First-principles data

r2SCAN predicts that Bi4Te5Se in R-3m (carriers: holes, per-atom: 0.05) has a superconducting critical temperature Tc at a hole concentration of 0.05 per atom in r2SCAN of 0.0 K, a superconducting critical temperature Tc at a hole doping of 0.05 per atom (anisotropic theory, r2SCAN) of 0.0 K, an EPC constant λ at a p-type doping level of 0.05 holes/atom (r2SCAN) of 0.262 and a logarithmic average frequency of the Eliashberg function α²F(ω) from r2SCAN with 0.05 doped holes per atom of 6.7 meV.